DFT results

Task: estimate the r²SCAN result for Au5Pd6Ca in Immm.
Answer: volume 16.7 Å³/atom

Q: What does PBEsol on HSE06 bands give for n-type conduction in 4H-silicon carbide in P6_3mc (remark: The power factor isn't converged with the carriers' mesh of wavevectors)?
A: The highest phonon energy is 121 meV.

Q: What does r2SCAN+U shifted to the HSE06 gap give for NiFe3Sb2(PO4)6 in R3?
A: The refractive index at long wavelengths is 2.00, the electronic permittivity is 4.00, the refractive index at 589 nm is 2.10, the birefringence at long wavelengths is 0.119, the birefringence at 589 nm is 0.201 and the onset of direct absorption at 1 per μm is 1.24 eV.

Task: estimate the r²SCAN result for Fe2Y3 in P4/mbm.
Answer: net moment 0.62 μB/atom

Task: estimate the r²SCAN result for NpAcPO2 in Cmcm.
Answer: calculated band gap with spin-orbit coupling 0.00 eV

Task: estimate the HISS result for Si substituting for P in In7P3As4 in R3 (1 in 6) (remark: doubtful).
Answer: net spin moment of the cell 0.250 μB and largest spin moment on one atom 0.048 μB

Q: What does r²SCAN give for VCaB4 in P6/mmm?
A: The density is 3.856 g/cm³, the mean distance to the nearest neighbour is 2.012 Å, the lattice constant a is 3.040 Å, the lattice constant c is 7.225 Å and the mean distance from the V site to its 12 nearest neighbours is 2.321 Å.

Task: estimate the r2SCAN+rVV10 with HSE06 band edges result for the NaTmS2(10-14)/Si3Ge(110) [diamond structure (100)] heterojunction (remark: 4f levels left out).
Answer: valence offset (film less substrate) -1.49 eV and conduction offset (film less substrate) 0.86 eV

Task: estimate the r2SCAN+SOC result for electrons in Ba2AgScO4 in P4/mmm.
Answer: Seebeck coefficient at 600 K (doping 1e+18 per cm³) -708 μV/K, Seebeck coefficient at 600 K (doping 1e+19 per cm³) -510 μV/K, Seebeck coefficient at 600 K (doping 1e+20 per cm³) -313 μV/K and Seebeck coefficient at 600 K (doping 1e+21 per cm³) -126 μV/K

Q: What does r²SCAN give for Al8Ag3Y3 in Immm?
A: The elastic constant (C11) is 155 GPa, the elastic constant (C12) is 69.7 GPa, the elastic constant (C13) is 46.4 GPa, the elastic constant (C22) is 129 GPa, the elastic constant (C23) is 63.7 GPa and the elastic constant (C33) is 153 GPa.

Task: estimate the r2SCAN+rVV10 result for SmH2I in R-3m.
Answer: electron mass (in the ab plane) 0.86 m_e and electron mass (along c) 1.6 m_e

Q: What does HISS give for a (10-10) slab of AlIn2As3 in P6_3mc (3.6 Å thick film)?
A: The calculated band gap is 2.57 eV.